Task: estimate the r²SCAN result for ScHfRu2 (space group P4/mmm).
Answer: unscreened plasma energy of free electrons 6.07 eV, least unscreened plasma energy over polarisations 5.82 eV, lowest plasmon 12.56 eV, sunlight absorbed by an opaque piece 46 %, daylight through a 10 nm film 25 % and width of hyperbolic range 0.00 eV

Task: estimate the r²SCAN result for TiVRh6 (space group P4/mmm).
Answer: unscreened plasma energy of free electrons 5.72 eV, least unscreened plasma energy over polarisations 5.44 eV, lowest plasmon 9.48 eV, plasmonic quality −ε1/ε2 at 633 nm 0.15, sunlight absorbed by an opaque piece 30 % and daylight through a 10 nm film 7 %

Task: estimate the r²SCAN result for AgCuMgSc (space group F-43m, no. 216).
Answer: unscreened plasma energy of free electrons 5.67 eV, lowest plasmon 11.52 eV, plasmonic quality −ε1/ε2 at 633 nm 0.66, sunlight absorbed by an opaque piece 32 %, daylight through a 10 nm film 44 % and mean interband ε2 from 800 to 2500 nm 29

Task: estimate the r²SCAN result for Al₄PdNiCo₂ (space group R-3m, no. 166).
Answer: unscreened plasma energy of free electrons 6.06 eV, least unscreened plasma energy over polarisations 5.90 eV, lowest plasmon 18.58 eV, sunlight absorbed by an opaque piece 45 %, daylight through a 10 nm film 36 % and width of hyperbolic range 0.00 eV

Q: What does r²SCAN give for Zn₂RuBaGe (space group P4/mmm, no. 123)?
A: The unscreened plasma energy of free electrons is 3.22 eV, the least unscreened plasma energy over polarisations is 3.12 eV, the lowest plasmon is 0.81 eV, the interband onset is 0.79 eV, the width of clear window above plasmon is 0.00 eV and the sunlight absorbed by an opaque piece is 62 %.

Q: What does r²SCAN give for Cu₄YGe₂ (space group Cmmm, no. 65)?
A: The unscreened plasma energy of free electrons is 6.10 eV, the least unscreened plasma energy over polarisations is 5.51 eV, the lowest plasmon is 15.28 eV, the plasmonic quality −ε1/ε2 at 633 nm is 0.20, the sunlight absorbed by an opaque piece is 37 % and the daylight through a 10 nm film is 32 %.

Task: estimate the r²SCAN result for NiNb₂Si₂ (space group Immm, no. 71).
Answer: unscreened plasma energy of free electrons 2.73 eV, least unscreened plasma energy over polarisations 2.42 eV, lowest plasmon 20.49 eV, sunlight absorbed by an opaque piece 45 %, daylight through a 10 nm film 24 % and width of hyperbolic range 0.00 eV

Task: estimate the r²SCAN result for In₂Ca (space group Imma, no. 74).
Answer: unscreened plasma energy of free electrons 3.82 eV, least unscreened plasma energy over polarisations 3.03 eV, lowest plasmon 11.39 eV, sunlight absorbed by an opaque piece 40 %, daylight through a 10 nm film 16 % and width of hyperbolic range 0.00 eV